Calculated properties

At the r2SCAN+D3(BJ) level, rock-salt CaTe (space group No. 225) shows a cell volume V (8 atoms) of 255.2 Å³ and a volume per atom of 31.90 Å³.
According to BEEF-vdW, PtCu (space group Pm-3m) has a unit cell volume of 28.22 Å³, a number of atoms in the cell of 2 and a volume per atom of 14.11 Å³.